First-principles data

With r2SCAN+rVV10, we obtain for BaAu4As2 (barium gold arsenide) in C2/m (remark: elastically unstable) a mass density of 10.7 g/cm3.
Calculations on ZrTa5Al3C3 (zirconium tantalum aluminum carbide) in Cm with r2SCAN meta-GGA yield a mass density of 10.48 g/cm3, a mean nearest-neighbour distance of 2.349 angstrom, a cell length a of 5.378 angstrom, a lattice constant b of 9.306 angstrom, a lattice constant c of 7.271 angstrom and a conventional-cell β of 104.3 degrees.
Calculations on CaNbN2 (calcium niobium nitride) in R-3m with GGA-PBEsol yield a mass density of 5.65 g/cm3, a decomposition energy ΔEd (compound minus competing phases) of -17 meV per atom and a D(EF) of 0.40 per eV per atom.
With a learned potential, we obtain for glassy SiTeSe (atomic ratio Si:Te:Se = 15:32.3:52.7) a ρ of 4.282 g/cm3, an atom density of 29.624 atoms/nm³ and an average coordination number of 2.348.
With r2SCAN meta-GGA, we obtain for V12C7 (vanadium carbide) in R3m (spin-paired calculation) a mass density of 5.83 g/cm3, a cohesive energy (E_coh) of 6.30 eV per atom and a D(EF) of 0.533 per eV per atom.
Calculations on glassy Hf25.3Si6.2Mg2.7O65.8 with r2SCAN+rVV10 (remark: a learned potential made the glass) yield a ρ of 7.72 g/cm3.
With r2SCAN meta-GGA, we obtain for CuGe2P3 in Imm2 a mass density of 4.371 g/cm3, a mean nearest-neighbour distance of 2.269 angstrom, a cell length a of 3.782 angstrom, a lattice constant b of 11.30 angstrom, a lattice constant c of 5.365 angstrom and a mean bond length between the Ge site and its 4 nearest neighbours of 2.348 angstrom. Experimentally, CuGe2P3 (phase not stated) has a density of 4.318 g/cm³.
Calculations on amorphous Hf75Si13Ge12 oxide with r2SCAN+rVV10 (remark: a learned potential made the glass) yield a ρ of 7.766 g/cm3, a tensile modulus of 132.959 GPa, an average coordination number of the cations of 5.785, an average bond length of 2.029 angstrom and a formation energy of -3.369 eV per atom.
With r2SCAN+rVV10, we obtain for glassy Sn24.3Ga8.7Ge1.7O65.2 (remark: a learned potential made the glass) a ρ of 6.203 g/cm3, a tensile modulus of 133.370 GPa, an average coordination number of the cations of 5.604, an average bond length of 2.025 angstrom and a formation energy of -1.792 eV per atom.
With r2SCAN meta-GGA, we obtain for NaPb3PmO5 in P21/m a mass density of 7.34 g/cm3 and a decomposition energy ΔEd (compound minus competing phases) of 36 meV per atom.
With r2SCAN meta-GGA, we obtain for amorphous Fe58Co28Zr14 (remark: a learned potential made the glass; some cells are partly ordered) a ρ of 7.80 g/cm3.
With r2SCAN meta-GGA, we obtain for LaBiO3 in P21/c a mass density of 7.69 g/cm3.